Computed values

Mg2ZnS3 (Cc) by Boltzmann equation in r²SCAN => max/min LTC anisotropy at room temperature (DFT-r2SCAN + BTE) 1.20, κ_lat along the lowest-conductivity axis (T = 300 K, BTE, r²SCAN) 11.64 W/m-K, r2SCAN Boltzmann-equation mean phonon linewidth relative to frequency at room temperature 0.87 %, directionally averaged lattice contribution to the thermal conductivity at room temperature (DFT, r2SCAN) 12.8 W/m-K